DFT results

[the study of a defect in HSE06 (with r²SCAN+rVV10's lattice and size correction)] ordered Hg0.75Cd0.25Se in Pmn2_1, mercury monovacancy: depth of the defect donor level from the conduction band edge (HSE06 hybrid functional) = 0.02 eV, HSE06 depth of the defect's deepest level from the nearer band edge = 0.02 eV
[a hydrogen-like model (on r²SCAN+rVV10's band mass)] RaSnO3 in Pm-3m, oxygen monovacancy (remark: a hydrogen-like estimate): depth of the defect donor level from the conduction band edge (HSE06 hybrid functional) = 0.01 eV, depth of the deepest anion vacancy level from the nearest band edge (HSE06) = 0.04 eV